[r²SCAN+SOC] BaAgP (P6₃/mmc, hexagonal), CB electrons (remark: The undoped crystal's own electrons and holes change the coefficient by 10 μV/K or more up to 10¹⁹ per cm³ at 600 K and up to 10²⁰ at 900 K, and the second set's often at heavier doping and lower temperature too. Those values, of which some even have their sign reversed, hang on the gap, and on giving electrons and holes the same relaxation time. r2SCAN usually makes a gap too narrow. HSE06 gives these bands a gap of 0.74 eV): Seebeck coefficient at 600 K (doping 1e+18 per cm³) = -78 μV/K, Seebeck coefficient at 600 K (doping 1e+19 per cm³) = -410 μV/K, Seebeck coefficient at 600 K (doping 1e+20 per cm³) = -247 μV/K, Seebeck coefficient at 600 K (doping 1e+21 per cm³) = -114 μV/K
[HSE06+SOC] NbO(PO₄) (Pna2₁, orthorhombic), CB electrons: Seebeck coefficient at 600 K (doping 1e+18 per cm³) = -718 μV/K, Seebeck coefficient at 600 K (doping 1e+19 per cm³) = -520 μV/K, Seebeck coefficient at 600 K (doping 1e+20 per cm³) = -320 μV/K, Seebeck coefficient at 600 K (doping 1e+21 per cm³) = -112 μV/K
[r²SCAN+SOC] AgNb₃O₈ (Ibam, orthorhombic), CB electrons: Seebeck coefficient at 600 K (doping 1e+18 per cm³) = -687 μV/K, Seebeck coefficient at 600 K (doping 1e+19 per cm³) = -489 μV/K, Seebeck coefficient at 600 K (doping 1e+20 per cm³) = -292 μV/K, Seebeck coefficient at 600 K (doping 1e+21 per cm³) = -109 μV/K
[HSE06+SOC] Nb3Sb2Te5 (I-43m), holes: Seebeck coefficient at 600 K (doping 1e+18 per cm³) = 709 μV/K, Seebeck coefficient at 600 K (doping 1e+19 per cm³) = 511 μV/K, Seebeck coefficient at 600 K (doping 1e+20 per cm³) = 313 μV/K, Seebeck coefficient at 600 K (doping 1e+21 per cm³) = 125 μV/K